Formula & Space group & System & Functional & Remark & Relative change in volume per atom [%] \\
\hline
Ba3CaRu2O9 & P-3m1 & Cu substituting for Ru, 25% Cu & r²SCAN & doubtful: two programs disagree under PBEsol & 1.693 \\